Pt0.867Ag0.133S in P42/mmc, random alloy; DFT (r2SCAN); formation energy: -0.46 eV/atom
monoclinic Mg2PtGe2 in C2/m; DFT (r2SCAN); interband ε2 (3 eV): 18; interband ε2 (5 eV): 7.2